Calculated properties

According to r2SCAN+D3(BJ), MgSc3O (Pmmm) has a conventional cell volume (5 atoms) of 91.27 Å³ and a volume per atom of 18.25 Å³.
According to DFT (LDA), ordered Sn<sub>0.5</sub>Ge<sub>0.5</sub>Se<sub>0.25</sub>S<sub>0.5</sub>Te<sub>0.25</sub> (Pm) has a unit cell volume (8 atoms) of 192.2 Å³.